PBEsol gives C1 Cr1 N2 Nb2 (Pm, no. 6) a volume of the unit cell of 59.71 Å³, a number of atoms in the cell of 6 and a volume per atom of 9.952 Å³.
PBEsol gives C1 In5 N2 P2 (C2/m, no. 12) a cell volume V of 318.3 Å³, a number of formula units Z of 2 and a volume per atom of 15.91 Å³.
PBE predicts that SrPbTi2O6 (P4/mmm) has a cell volume (10 atoms) of 123.7 Å³.
r2SCAN predicts that WN (tungsten mononitride) (P63/mmc, no. 194) has a cell volume (4 atoms) of 40.20 Å³.
r2SCAN+rVV10 gives N3 Ra5 (R-3m, no. 166) a unit-cell volume (hexagonal axes, 24 atoms) of 816.2 Å³ and a volume per atom of 34.01 Å³.
LDA predicts that Ca1 Cd1 O2 (R-3m, no. 166) has a unit-cell volume (hexagonal axes, Z = 3) of 154.4 Å³ and a volume per atom of 12.87 Å³.
r2SCAN predicts that Cu9Ge (P-1) has a unit-cell volume (20 atoms) of 235.6 Å³.
rev-vdW-DF2 gives Nb1 S2 Se2 W1 (P3m1, no. 156) a unit cell volume (6 atoms) of 119.3 Å³.
MS2 predicts that fcc tantalum has a unit cell volume of 72.71 Å³, a number of atoms in the cell of 4 and a volume per atom of 18.18 Å³.
MACE-MPA-0 (machine-learned potential) predicts that Ni1 Sc1 W1 (Imma, no. 74) has a unit cell volume (12 atoms) of 195.2 Å³.
optB88-vdW predicts that AlAs (aluminum arsenide) has a unit cell volume (Z = 4) of 188.2 Å³ and a volume per atom of 23.53 Å³.
PBEsol gives Sr2Bi (I4/mmm) a volume of the unit cell (Z = 4) of 452.8 Å³.
LDA gives Br2 Cl1 F6 K3 (C2/m, no. 12) a volume of the unit cell of 517.9 Å³ and a number of atoms in the cell of 24.
OFR2 predicts that Ca2Ir2GaSi (P4mm) has a volume of the unit cell (Z = 1) of 120.0 Å³.
r2SCAN gives Ba2 F5 I1 Mn1 (Immm, no. 71) a unit cell volume of 361.1 Å³ and a number of atoms in the cell of 18.
HSE06 predicts that Zr2AuAg (Pmmm) (remark: doubtful: it relaxed to a cell whose proportions differ from the given one's by over 8%) has a unit cell volume (4 atoms) of 78.65 Å³.
HSE06 gives TlSbF8 (Amm2) a volume of the conventional unit cell (Z = 2) of 280.8 Å³.
r2SCAN gives ordered Mg0.5Zn0.5Co (I4/mmm, no. 139) a volume of the unit cell (8 atoms) of 104.3 Å³ and a volume per atom of 13.04 Å³.
PBE+U gives Li2 Nb1 O6 Ta1 (R3, no. 146) a cell volume (hexagonal axes) of 327.7 Å³ and a number of formula units Z of 3.
PBEsol gives ordered Hf0.5Zr0.5NF (P-4m2, no. 115) a volume of the unit cell of 67.36 Å³ and a number of atoms in the cell of 6.
r2SCAN gives Co1 Fe1 Y1 (Imma, no. 74) a cell volume of 193.4 Å³ and a number of formula units Z of 4.
LDA gives Ge1 Sb2 Se4 (R3m, no. 160) a unit cell volume (hexagonal axes) of 524.6 Å³ and a number of formula units Z of 3.
HSE06 gives SiS2 (silicon disulfide) (C2, no. 5) a unit cell volume (24 atoms) of 667.2 Å³.
vdW-DF3-opt2 predicts that 1T-tantalum disulfide has a cell volume V (Z = 1) of 56.91 Å³.
PET-OMat-S (machine-learned potential) predicts that Mo2 Si6 V1 (C222, no. 21) has a unit cell volume of 239.2 Å³, a number of formula units Z of 2 and a volume per atom of 13.29 Å³.
EAM (force field) gives Ag1 Ta7 (Im-3m, no. 229) a cell volume V (Z = 2) of 289.8 Å³ and a volume per atom of 18.12 Å³.
r2SCAN+rVV10 predicts that Sr2BiH (P4/nmm) has a volume of the conventional unit cell of 222.5 Å³ and a number of atoms in the cell of 8.
PBE predicts that La1 Rh2 Tl1 (P63/mmc, no. 194) has a volume of the unit cell of 169.4 Å³, a number of atoms in the cell of 8 and a volume per atom of 21.17 Å³.
mBEEF gives C (carbon) (C2/m, no. 12) a cell volume (12 atoms) of 72.58 Å³.
r2SCAN+rVV10 gives Ge2 Na3 Np1 Te6 (C2/m, no. 12) a volume of the unit cell (Z = 2) of 711.6 Å³ and a volume per atom of 29.65 Å³.
AM05 gives Co1 Si1 Zr1 (Pnma, no. 62) a unit-cell volume (12 atoms) of 172.0 Å³.
LDA predicts that Li2GeF6 (lithium hexafluorogermanate) (P-31m, no. 162) has a cell volume V (Z = 1) of 83.89 Å³.